Simulation summary

According to r2SCAN with HSE06 band edges, V_Hg in ordered Hg₀.₅Zn₀.₅S [P4̄m2, No. 115] (in the growth limit that most favours this defect) (remark: further charges may be stable) has a formation energy with the Fermi level at midgap of 1.49 eV.

According to r2SCAN with HSE06 band edges, F_O in PtSm₂BaO₅ [P4/mbm, No. 127] (2b (0 0 0.5), allowed μi giving the lowest defect E_form) has a formation energy with the Fermi level at midgap of 0.96 eV.

At the r2SCAN with HSE06 band edges level, N_S in Hg₃Cu₆As₄S₁₂ [R3, No. 146] (9b (0.11 0.34 0.72), allowed μi giving the lowest defect E_form) shows a formation energy with the Fermi level at midgap of 2.45 eV.

At the r2SCAN with HSE06 band edges level, Tm_Y in diyttrium trisulfide (Y₂S₃) [Pnma, No. 62] (4c site (0.01, 0.25, 0.19), most favorable growth conditions for this defect) shows a formation energy with the Fermi level at midgap of 0.12 eV.

At the r2SCAN with HSE06 band edges level, interstitial H in CsK2Ho(PO4)2 [P-3m1] (in the growth that favours it most) shows a formation energy with the Fermi level at midgap of 1.33 eV.

At the r2SCAN with HSE06 band edges level, V_Li in AlLiK₂H₆ [R3̄m, No. 166] (atomic chemical potentials pinned by the products of host decomposition) (remark: further charges may be stable) shows a formation energy with the Fermi level at midgap of 1.35 eV.

At the r2SCAN with HSE06 band edges level, Hᵢ in orthorhombic aluminium molybdate (in the growth limit that most favours this defect) shows a formation energy with the Fermi level at midgap of 0.42 eV.

At the r2SCAN+rVV10 with HSE06 band edges level, Hg_Cd in ordered Hg₀.₂₅Cd₀.₇₅Te [I4̄2m, No. 121] (2b (0 0 0.5), allowed μi giving the lowest defect E_form) shows a formation energy with the Fermi level at midgap of 0.01 eV.